First-principles data

formula & space group & theory & result \\
\hline
Mn$_{3}$Fe$_{3}$Ga$_{2}$ & Pmmm & DFT (r2SCAN) & site magnetic moment (max.) 3.41 Bohr magnetons; volume magnetization μ$_{0M}$ 0.00 T; magnitude of the spin polarization at the Fermi level 0.00 %; magnetic energy difference ΔE = E$_{other}$ − E$_{FM}$ (lowest-energy other order) -14 meV per magnetic atom \\
Ta$_{2}$VCo$_{20}$B$_{6}$ & Fm$\bar{3}$m & DFT (r2SCAN) & site magnetic moment (max.) 1.49 Bohr magnetons; volume magnetization μ$_{0M}$ 0.90 T; magnitude of the spin polarization at the Fermi level 57 % \\